First-principles data

## Mg3Sn2 [R-3c]
DFT (r2SCAN) results
stiffness matrix element C11: 99.0 GPa
stiffness matrix element C12: 27.6 GPa
stiffness matrix element C13: 21.4 GPa
stiffness matrix element C33: 87.1 GPa
stiffness matrix element C44: 4.4 GPa
stiffness matrix element C14: 0.4 GPa

## Pb₃Au [I4̄2m, no. 121]
DFT (r2SCAN) results
stiffness matrix element C11: 65.7 GPa
stiffness matrix element C12: 51.3 GPa
stiffness matrix element C13: 45.3 GPa
stiffness matrix element C33: 68.6 GPa
stiffness matrix element C44: 12.3 GPa
stiffness matrix element C66: 18.2 GPa

## NaV(SO4)2 [C2/m]
r2SCAN+U results
stiffness matrix element C46: -6.0 GPa

## Ga₅Rh₆Sc [Cmmm, no. 65]
DFT (r2SCAN) results
stiffness matrix element C11: 309 GPa
stiffness matrix element C12: 128 GPa
stiffness matrix element C13: 165 GPa
stiffness matrix element C22: 315 GPa
stiffness matrix element C23: 161 GPa
stiffness matrix element C33: 275 GPa